Task: estimate the the bands' velocities (r²SCAN, with PBEsol's spin-orbit correction) result for merenskyite (PdTe2).
Answer: plasma energy in r2SCAN, with any correction for spin-orbit coupling 4.96 eV

Q: What does the bands' velocities (r²SCAN, with PBEsol's spin-orbit correction) give for C15 Laves phase BaPt2?
A: The plasma energy in r2SCAN, with any correction for spin-orbit coupling is 3.17 eV.